TiSi (Cmmm, orthorhombic) by GGA-PBE -> unit cell volume 58.36 Å³, number of atoms in the cell 4